Calculated properties

Y2CrAuC (space group P4/mmm)
functional: r²SCAN
maximum ρλ over the transport axes: 26.6 ×10⁻¹⁶ Ω m²
degree of spin polarization of the current: 19 %

SrPdZn$_2$Ga (space group #44)
functional: r²SCAN
maximum ρλ over the transport axes: 19.7 ×10⁻¹⁶ Ω m²